Calculations on In$_{2}$Sr$_{4}$PN (Amm2) with PET-OMAD-S (machine-learned potential) yield a unit cell volume of 464.7 Å³ and a number of formula units Z of 2.

With r2SCAN, we obtain for Al$_{2}$Ni$_{2}$PtIrTi$_{2}$ (P$\bar{4}$m2) a unit cell volume of 109.6 Å³ and a number of atoms in the cell of 8.

With r2SCAN+U, we obtain for V$_{3}$NiMg$_{4}$P$_{16}$O$_{48}$ (P$\bar{1}$) a unit cell volume of 861.8 Å³ and a number of formula units Z of 1.

With r2SCAN+rVV10, we obtain for SnAuY (P6$_{3}$mc) a unit cell volume of 139.1 Å³ and a number of atoms in the cell of 6.

With PET-OMat-S (machine-learned potential), we obtain for MoWN$_{2}$ (P3m1) a unit cell volume of 47.45 Å³ and a number of formula units Z of 1.

Calculations on CuAl (Cmmm) with MACE-MPA-0 (machine-learned potential) yield a unit cell volume of 55.34 Å³ and a number of atoms in the cell of 4.

With MACE-MPA-0 (machine-learned potential), we obtain for BaCa3O4 (Cmmm) a unit cell volume of 257.6 Å³, a number of formula units Z of 2 and a volume per atom of 16.10 Å³.

With HISS, we obtain for AuBaSi$_{2}$P$_{3}$ (P2$_{1}$/m) a unit cell volume of 327.8 Å³ and a number of formula units Z of 2.

With r2SCAN, we obtain for RuFeMnV (F$\bar{4}$3m) a unit cell volume (16 atoms) of 205.9 Å³.

With r2SCAN+U, we obtain for V$_{4}$AlMg$_{4}$LiO$_{10}$ (C2/m) a unit cell volume (Z = 4) of 752.8 Å³ and a volume per atom of 9.410 Å³.

Calculations on Tl$_{3}$Rb$_{2}$CsF$_{6}$ (C2/m) with r2SCAN yield a unit cell volume (Z = 2) of 549.1 Å³.

With PBEsol, we obtain for CuMgP (P$\bar{6}$2m) a unit cell volume (9 atoms) of 129.3 Å³ and a volume per atom of 14.36 Å³.

With r2SCAN, we obtain for Cu$_{2}$PdRh (Fm$\bar{3}$m) a unit cell volume of 208.3 Å³ and a number of atoms in the cell of 16.

With PBE, we obtain for Al$_{2}$Ga$_{4}$N$_{4}$SbP (Cm) a unit cell volume (Z = 2) of 399.2 Å³.

Calculations on RaCo$_{3}$V$_{2}$O$_{10}$H$_{2}$ (R$\bar{3}$m) with r2SCAN+U yield a unit cell volume (hexagonal axes, 54 atoms) of 648.0 Å³ and a volume per atom of 12.00 Å³.

Calculations on Bi$_{2}$Te$_{5}$ (C2/m) with MACE-MPA-0+D3(BJ) (machine-learned potential) (remark: doubtful: it relaxed to a cell whose proportions differ from the given one's by over 8%) yield a unit cell volume (Z = 2) of 467.2 Å³.